HSE06 run on K2UO4 (potassium uranium oxide) (Pbam) finished: calculated least direct gap = 4.02 eV, calculated band gap with spin-orbit coupling = 3.65 eV, calculated least direct gap with spin-orbit coupling = 3.67 eV
r2SCAN run on SrAg2P4O12 (P4/nbm) finished: strongest infrared line = 965 cm-1, strongest infrared line's intensity = 4452 km/mol, total infrared intensity = 12598 km/mol, highest polar longitudinal frequency = 1331 cm-1
r²SCAN+rVV10 run on Cs2KTlO3 (cesium potassium thallium oxide) (C2/m) finished: electron density of states mass = 0.51 m_e, effective density of conduction states at 300 K = 9.2e+18 per cm³, distance to the next conduction band = 1.48 eV, hole mass = 7.5 m_e, hole density of states mass = 11 m_e, effective density of valence states at 300 K = 9.8e+20 per cm³
r²SCAN+U+rVV10 run on Ni2VRe2AsO14 (P-31c) finished: bulk modulus = 68 GPa
HSE06 run on Ni8RuS8 (nickel ruthenium sulfide) (Fm-3m) finished: sizes of the largest moments within atomic spheres (Ni) = 1.18 μB, sizes of the largest moments within atomic spheres (S) = 0.21 μB, sizes of the largest moments within atomic spheres (Ru) = 0.12 μB
r²SCAN+U+rVV10 run on (NH4)2Mn(SO4)F3 (P21/c) finished: mean field temperature = 32 K, Curie Weiss temperature = -32 K, magnon bandwidth = 4.1 meV, fastest magnon speed = 2.3 km/s
r2SCAN run on half-Heusler LiMgSb finished: bulk modulus = 40 GPa
r2SCAN run on MgZr5In4 (P4/mmm) finished: colour CIELAB (L*) = 73, colour CIELAB (a*) = 2, colour CIELAB (b*) = -1, colour CIELAB (C*) = 2
r2SCAN run on YCuZnIn (F-43m) finished: unscreened plasma energy of free electrons = 5.82 eV, lowest plasmon = 13.14 eV, interband onset = 0.39 eV, sunlight absorbed by an opaque piece = 42 %, daylight through a 10 nm film = 17 %, mean interband ε2 from 800 to 2500 nm = 7.8
r²SCAN+rVV10 with HSE06 band edges run on W2MoSe2S4 (P-6m2), Re_W center, under the most favorable growth conditions for the defect (remark: further charges may be stable) finished: formation energy with Fermi level in mid gap = 0.99 eV
r²SCAN with HSE06 band edges run on SnGeO4 (I41md), Al_Ge center (remark: further charges may be stable) finished: transition level above valence band (0/-1) = 0.81 eV, transition level below conduction band (0/-1) = 2.25 eV
r2SCAN run on CuInSnS4 (Imma), at 300 K finished: frequency below which heat is carried in 100 nm grains (50%) = 50 cm-1, frequency below which heat is carried in 100 nm grains (90%) = 141 cm-1
r²SCAN shifted to the HSE06 gap run on Li5CuF8 (lithium copper fluoride) (R-3m) finished: refractive index at 589 nm (across c) = 1.52, refractive index at 589 nm (along c) = 1.54
r2SCAN run on BaLaZn2Si2 (barium lanthanum zinc silicide) (P-3m1) finished: mean interband ε2 from 800 to 2500 nm = 11
r2SCAN run on Cu2MgSiSeS3 (Cm) (remark: without LO-TO splitting) finished: top optical phonon = 494 cm⁻¹
r²SCAN+U run on Zn2Ni3O8 (zinc nickel oxide) (P63mc) finished: distance to the next valence band = 0.00 eV